PBEsol run on cubic intermetallic Li2PtSn (F-43m, cubic), wavelength: 633, thickness: 10 finished: plasma energy (minimum over polarisation directions) = 7.23 eV, intermediate-to-maximum principal plasma frequency ratio = 1, R(633 nm) = 86 %, plasmonic figure of merit −ε′/ε″ at 633 nm = 3.68, lightness L* = 86, CIE a* = 1
r2SCAN+rVV10 run on tetragonal KIr2Sb2 (potassium iridium antimonide) (I4/mmm, tetragonal) finished: plasma energy (minimum over polarisation directions) = 2.27 eV, solar absorption efficiency of a flat surface = 58 %, intermediate-to-maximum principal plasma frequency ratio = 1, volume-normalized absorption cross-section of a small spherical particle in water, averaged over λ = 400–700 nm = 16.4 μm² per μm³
r2SCAN run on hexagonal CaAlGe (calcium aluminum germanide) (P-6m2, hexagonal) finished: plasma energy (minimum over polarisation directions) = 3.70 eV, solar absorption efficiency of a flat surface = 55 %, plasmonic figure of merit −ε′/ε″ at 250 nm = 0.70, R(250 nm) = 57 %, daylight transmittance at a film thickness of 10 nm = 42 %, ΔR between polarizations at 250 nm = 15 points
PBEsol run on rhombohedral intermetallic Mg2Pd2Sn (R-3m, rhombohedral), wavelength: 633, thickness: 10 finished: plasma energy (minimum over polarisation directions) = 5.54 eV, intermediate-to-maximum principal plasma frequency ratio = 1, R(633 nm) = 45 %, plasmonic figure of merit −ε′/ε″ at 633 nm = 0.00, lightness L* = 72, CIE a* = 4
PBEsol run on cubic intermetallic LuRh3 (Pm-3m, cubic), wavelength: 633, thickness: 10 finished: plasma energy (minimum over polarisation directions) = 5.82 eV, width of the transparency window above the lowest plasmon = 0.00 eV, R(633 nm) = 76 %, plasmonic figure of merit −ε′/ε″ at 633 nm = 0.93, lightness L* = 90, CIE a* = -2
r2SCAN run on trigonal Cd2AuNbF6 (cadmium gold niobium fluoride) (P-31m, trigonal) finished: plasma energy (minimum over polarisation directions) = 0.16 eV, solar absorption efficiency of a flat surface = 40 %, plasmonic figure of merit −ε′/ε″ at 633 nm = 5.30, R(633 nm) = 65 %, daylight transmittance at a film thickness of 10 nm = 92 %
PBEsol run on LiIrSn2 (Fm-3m), wavelength: 633, thickness: 10 finished: plasma energy (minimum over polarisation directions) = 5.08 eV, R(633 nm) = 44 %, plasmonic figure of merit −ε′/ε″ at 633 nm = 0.00, lightness L* = 75, CIE a* = -3, colour coordinate b* = -4
PBEsol run on Pt2In3Al (I-42d), wavelength: 633, thickness: 10 finished: plasma energy (minimum over polarisation directions) = 7.01 eV, intermediate-to-maximum principal plasma frequency ratio = 0.97, R(633 nm) = 80 %, plasmonic figure of merit −ε′/ε″ at 633 nm = 2.26, lightness L* = 82, CIE a* = 12
PBEsol run on Zr6MoTe2 (P-62m), wavelength: 633, thickness: 10 finished: plasma energy (minimum over polarisation directions) = 2.38 eV, intermediate-to-maximum principal plasma frequency ratio = 0.56, R(633 nm) = 59 %, plasmonic figure of merit −ε′/ε″ at 633 nm = 0.09, lightness L* = 79, CIE a* = 0.00
r2SCAN run on LiBa4O3 (R-3m) finished: plasma energy (minimum over polarisation directions) = 0.83 eV, solar absorption efficiency of a flat surface = 51 %
r2SCAN+rVV10 run on Ca2HgN (Cmcm) finished: plasma energy (minimum over polarisation directions) = 1.05 eV, solar absorption efficiency of a flat surface = 57 %, plasmonic figure of merit −ε′/ε″ at 1550 nm = 2.14, R(1550 nm) = 58 %, daylight transmittance at a film thickness of 10 nm = 48 %, ΔR between polarizations at 1550 nm = 71 points
r2SCAN+rVV10 run on trigonal In7N5 (indium nitride) (P3m1, trigonal) finished: plasma energy (minimum over polarisation directions) = 1.39 eV, solar absorption efficiency of a flat surface = 58 %, plasmonic figure of merit −ε′/ε″ at 633 nm = 0.00, R(633 nm) = 23 %, daylight transmittance at a film thickness of 10 nm = 52 %, ΔR between polarizations at 633 nm = 18 points